Calculated properties

U3PaCs4S12 (Im-3m) by r²SCAN+rVV10 → effective mass of electrons 5.00 m₀
Bi4Rh4TiHf3 (P-43m) by AM05 (remark: doubtful) → mean high-frequency relative permittivity 20.36, static refractive index n(0) averaged over directions 4.512
In2MnSe2S2 (C2) by r²SCAN+rVV10 → maximum phonon frequency 329 cm-1, highest long-wavelength LO phonon frequency ωLO 326 cm-1, phonon band center 169 cm-1, Debye temperature from the mean lattice vibrational frequency 323 K, widest phononic band gap 41 cm-1, E_ZPE 31.3 meV per atom
ScCu/GaP(001) Schottky contact by r2SCAN → areal energy density of the interface -1.26 J m⁻²
PtBaF6 (R-3m), CB electrons by r²SCAN + spin-orbit coupling → Seebeck coefficient α for a doping density of 1e+18/cm³ at 900 K -867 uV/K, Seebeck coefficient α for a doping density of 1e+19/cm³ at 900 K -669 uV/K, Seebeck coefficient α for a doping density of 1e+20/cm³ at 900 K -470 uV/K, Seebeck coefficient α for a doping density of 1e+21/cm³ at 900 K -271 uV/K
ZnHg2Te3 (Imm2) by r²SCAN with the gap of HSE06, with independent particles → optical constant k of the film at 248 nm 1.75, film refractive index at 248 nm 2.54
CoFeMn2 (I-4m2) by MEAM (force field) → softest optical mode frequency at q = 0 (negative if unstable) 153.1 cm-1
non-crystalline La40O60, gallium substituting for lanthanum (GaLa), mean across sites by HSE06 (remark: this method failed its lab check; a learned potential made the glass) → effective correlation energy U_eff at q = -1 -1.33 eV